Calculated properties

Task: estimate the r²SCAN result for the (110) surface of Ag5SbS4 (space group Cmc21) (ending in half a plane of Ag over half a plane of S, half a plane of S, half a plane of Ag and Ag).
Answer: mean tensile surface stress (τ_11 + τ_22)/2 -0.3 N/m

Q: What does PBEsol give for Pt3Bi4Te2 (space group P21, no. 4)?
A: The volume per atom is 24.9 Å^3/atom.

Q: What does r2SCAN+rVV10 give for Cs2KInBr6 (space group P21/c, no. 14)?
A: The E_f is -1.66 eV/atom.

Q: What does PBEsol give for Cr5B4 (space group P42/mmc, no. 131)?
A: The bulk modulus is 314 GPa.

Q: What does r²SCAN give for Ca3Cu2Ga3 (space group Cmcm)?
A: The ρλ along the worst axis is 31.0 ×10⁻¹⁶ Ω m².

Q: What does HSE06 + SOC give for ordered CdSe0.5S0.5 (space group I-42d, no. 122)?
A: The thermoelectric power of the undoped crystal at 900 K is -697 μV K⁻¹.

Task: estimate the r²SCAN result for CaHfNi2BiSb (space group P-4m2).
Answer: theoretical density 8.98 g/cm^3, energy above the convex hull of competing phases 50 meV per atom and crystal binding energy relative to isolated atoms 4.42 eV/atom

Q: What does r2SCAN with HSE06 band edges give for a Sb(Ge) center in chalcopyrite cadmium germanium phosphide (space group I-42d, no. 122)?
A: The zero-phonon line energy E_ZPL for capture of a hole by the defect with charge 0 is 1.39 eV, the Franck–Condon shift for hole capture at charge 0 is 0.32 eV, the mean phonon energy E_ph for capture of a hole by the 0 charge state is 27 meV, the lower-bound Huang-Rhys factor for capture of a hole by the defect with charge 0 is 12.0, the classical nonradiative hole-trapping barrier (defect charge 0 before capture) is 0.89 eV and the PL band maximum ħω_max for radiative capture of a VBM hole in charge state 0 is 1.07 eV.

Task: estimate the r2SCAN+rVV10 result for orthorhombic Cu2HgSiS4(010) on tetragonal CuGaS2(101).
Answer: work per unit area to separate the interface into two free surfaces 0.307 J/m^2, smallest cross-interface atomic separation 2.23 angstrom and interface dipole -0.203 eV

Task: estimate the r2SCAN+U shifted to the HSE06 gap result for LiTlCo2F8 (space group Cmmm, no. 65).
Answer: theoretical optical absorption onset relative to E_g 0.57 eV, direct-transition absorption onset at α = 10 × 10⁴ cm⁻¹ 4.23 eV, direct optical absorption coefficient α at λ = 589 nm 0.00 per μm and ideal solar cell efficiency for a 0.5 μm thick absorber with direct absorption only 7.6 %

Q: What does r²SCAN give for Ba3Pd3Ga8 (space group Immm, no. 71)?
A: The average partial charge on barium by Bader partitioning is 1.22 e, the average partial charge on palladium by Bader partitioning is -0.77 e and the average partial charge on gallium by Bader partitioning is -0.17 e.

Q: What does HSE06 + SOC give for mobile holes (h⁺) in Ba2AlH7 (space group C2/c, no. 15)?
A: The maximum PF/τ at 300 K is 13 ×10¹⁰ W/(m K² s), the maximum PF/τ at 600 K is 23 ×10¹⁰ W/(m K² s) and the maximum PF/τ at 900 K is 25 ×10¹⁰ W/(m K² s).

Q: What does CHGNet 0.3.0 (machine-learned potential) give for ordered Sn0.25Si0.75 (space group Imm2, no. 44) (remark: without LO-TO splitting)?
A: The top zone-centre optical mode is 359 1/cm.

Task: estimate the r²SCAN result for Hf2Co3Al (space group P63/mmc, no. 194).
Answer: Fermi-level DOS including spin-orbit effects 0.82 per eV per atom and E_coh (SOC) 5.29 eV/atom

Q: What does r²SCAN give for the (001) surface of MgBeTe2 (space group I-42d)?
A: The surface energy per unit area is 0.56 J/m^2.

Task: estimate the HISS+SOC result for the (110) face of Ga3As2Sb (space group Cmc21, no. 36) (4.0 Å slab).
Answer: theoretical E_gap 2.52 eV

Task: estimate the the study of a defect (r2SCAN, against HSE06's band edges, with one trapped carrier's self-interaction removed) result for an As(Se) center in Y2O2Se (yttrium oxyselenide) (space group P-3m1, no. 164).
Answer: formation energy of the defect with the Fermi level at mid-gap, under growth conditions that favour it 0.55 eV

Task: estimate the Boltzmann equation in r2SCAN+rVV10 result for In5SnSb3Te (space group P1, no. 1) (remark: without scattering by electrons).
Answer: κ_L anisotropy (max/min) at 300 K from the r²SCAN phonon BTE 1.03, lowest principal lattice thermal conductivity at 300 K from the phonon Boltzmann equation with r2SCAN force constants 5.59 W/(m K) and isotropically averaged lattice contribution to the thermal conductivity at 300 K (vdW-corrected r2SCAN) 5.7 W/(m K)

Task: estimate the r²SCAN result for CuZrTiS4 (space group Imma).
Answer: volume magnetization μ_0M 0.063 T and spin polarisation at the Fermi level 57 %

Task: estimate the HSE06 + SOC result for electrons in BaSrZrSnO6 (space group F-43m).
Answer: thermopower at 900 K for a doping level of 1e+18 cm⁻³ -686 μV K⁻¹, thermopower at 900 K for a doping level of 1e+19 cm⁻³ -490 μV K⁻¹, thermopower at 900 K for a doping level of 1e+20 cm⁻³ -310 μV K⁻¹ and thermopower at 900 K for a doping level of 1e+21 cm⁻³ -171 μV K⁻¹

Q: What does r²SCAN give for Cs2RbRuF6 (space group Fm-3m)?
A: The modulus of the rubidium nuclear quadrupole coupling e²Qq/h is 2.90 MHz, the maximum rubidium nuclear quadrupole resonance (NQR) frequency is 1.45 MHz, the Ru-site V_zz is -24.1 ×10²¹ V/m², the Ru quadrupolar asymmetry parameter η_Q is 0.00, the modulus of the ruthenium nuclear quadrupole coupling e²Qq/h is 268 MHz and the maximum ruthenium nuclear quadrupole resonance (NQR) frequency is 80.4 MHz.

Task: estimate the r2SCAN+rVV10 result for In5F12 (space group Im-3, no. 204).
Answer: theoretical density 4.52 g/cm^3, energy above the convex hull of competing phases 101 meV per atom, crystal binding energy relative to isolated atoms 3.98 eV/atom and DOS(E_F) 0.12 per eV per atom

Q: What does r2SCAN+rVV10 give for ordered CuBr1.5Cl0.5 (space group C2/m, no. 12)?
A: The distance to the convex hull is 8 meV per atom, the crystal binding energy relative to isolated atoms is 2.85 eV/atom and the theoretical density is 4.65 g/cm^3.

Q: What does PET-MAD-S 1.6 (machine-learned potential) give for Ga5As2Bi3 (space group I-4m2, no. 119) (remark: without LO-TO splitting)?
A: The top zone-centre optical mode is 244 1/cm.

Task: estimate the r2SCAN+U result for AcCrMoO6 (space group P312, no. 149).
Answer: valence-band hole effective mass within the ab plane 1.7 mₑ and m*_h,∥c 3.1 mₑ

Task: estimate the r2SCAN+U result for CoAs2O4 (space group P42/mbc).
Answer: bulk modulus 66 GPa

Q: What does r2SCAN with HSE06 band edges give for a Li(Cd) center in ordered Mg0.8Cd0.2S (space group I-4m2, no. 119)?
A: The (0/-1) level relative to the valence band maximum is 1.03 eV and the (0/-1) level's depth below the conduction band minimum is 2.71 eV.

Task: estimate the r²SCAN result for S_Si at the C49-TiSi2(021)/Si(110) interface (0.6 x 10^14 cm^-2) (remark: another sort of site lies lower; the contact is strongly strained; an idealized interface; this method failed its lab check).
Answer: dopant segregation energy (interface minus Si bulk) -2.33 eV and segregation energy from bulk C49-TiSi2 -1.35 eV

Task: estimate the r2SCAN+U result for alpha-VO(TeO3) (temp. 600 K).
Answer: heat-carrier mean free path (median) 28 nm, median phonon group velocity (heat-carrying modes) 2.7 km/s and median relaxation time of heat-carrying phonons 9.3 ps

Q: What does G0W0+BSE give for HfO2 (hafnia) (space group Pmn21, no. 31)?
A: The E_X (lowest bright state) is 5.527 eV and the refractive index at λ = 589 nm from the Bethe–Salpeter equation is 2.208.
When HfO2 (phase not stated) is measured, the refractive index is 1.95 (infrared).

Q: What does r2SCAN+rVV10 give for PbGe3Br8 (space group R-3m, no. 166)?
A: The average partial charge on lead by Bader partitioning is 1.17 e, the average partial charge on germanium by Bader partitioning is 1.00 e and the average partial charge on bromine by Bader partitioning is -0.52 e.

Task: estimate the r²SCAN result for Zr4In2BN (space group P-3m1, no. 164).
Answer: σ_abs/V for a small spherical nanoparticle in water at λ = 400–700 nm 16 μm²/μm³ and σ_abs/V for a small spherical nanoparticle in water at λ = 700–1350 nm 4.8 μm²/μm³